1. Ba<sub>6</sub>SrMg<sub>2</sub> in No. 12: DFT-r2SCAN Ba 5p electron count per atom (filled states) 6.0, band center ε_5p − E<sub>F</sub> of occupied Ba states -14.51 eV
2. Ag<sub>3</sub>SiP<sub>7</sub> in No. 11, electron transport: r2SCAN with spin–orbit coupling (remark: The undoped crystal's own electrons and holes change the coefficient by 10 μV/K or more up to 10¹⁸ per cm³ at 600 K and up to 10¹⁹ at 900 K, and the second set's often at heavier doping and lower temperature too. Those values hang on the gap, and on giving electrons and holes the same relaxation time. r2SCAN usually makes a gap too narrow. HSE06 gives these bands a gap of 0.96 eV) thermoelectric power (TEP) at 900 K with doping of 1e+18 per cubic centimetre -128 uV/K, thermoelectric power (TEP) at 900 K with doping of 1e+19 per cubic centimetre -362 uV/K, thermoelectric power (TEP) at 900 K with doping of 1e+20 per cubic centimetre -254 uV/K, thermoelectric power (TEP) at 900 K with doping of 1e+21 per cubic centimetre -98 uV/K
3. CoSn<sub>2</sub>O<sub>2</sub>F<sub>3</sub> in No. 7: r2SCAN+U+rVV10 ΔE<sub>f</sub> -2.03 eV atom⁻¹
4. V<sub>6</sub>Fe<sub>7</sub> in No. 166, dilute-limit Cu incorporation: DFT-r2SCAN copper heat of solution 0.19 eV, solution energy of Cu referenced to its chemical potential at saturation 0.19 eV, misfit volume of Cu 0.4 Å³, heat of solution at saturation minus that from the element 0.00 eV